Formula, Space group, System, Functional, Sommerfeld parameter γ [mJ/(mol K²)]
NbB4, Immm, -, PBEsol+DMFT, 3.745
ThCr2Si2-type Rh2BaAs2, #139, -, PBEsol+DMFT, 8.775
Al5Ni4Rh, #123, -, PBEsol+DMFT, 8.76
Zn3Co2Hf3, #189, -, PBEsol+DMFT, 12.736
AgAuNb, #67, -, PBEsol+DMFT, 3.513
NiMo2Nb, #166, -, PBEsol+DMFT, 10.988
AlNiTa4, #97, -, PBEsol+DMFT, 17.058
ZnRh3, #47, -, PBEsol+DMFT, 12.960
PtRh4Ni3, Pmm2, -, PBEsol+DMFT, 55.912
Pd3Au, I4/mmm, "-2.25% biaxial strain in the (100) plane, other dimensions held", PBEsol+DMFT, 15.400
Ni4PdCo, #65, biaxially strained by +1.5% in the (001) plane, PBEsol+DMFT, 165.30
LaNi2SbN, Cmcm, "(100) surface, 3.8 Å film", PBEsol+DMFT, 10.695